| crystal | space group | functional | remark | total spin moment [μB per formula unit] |
|---|---|---|---|---|
| tetragonal SmRh$_2$B$_2$C | I4/mmm | DFT (r2SCAN) | 4f moments left out | 0.00 |
| tetragonal YCuNiS$_4$ | P4$_1$22 | r2SCAN+rVV10 | - | 0.00 |
| monoclinic Pb$_2$Hf$_2$Ge$_{11}$O$_{30}$ | C2/m | r2SCAN+rVV10 | - | 0.00 |
| K2MnSiO5 | P21 | r2SCAN+U | - | 0.00 |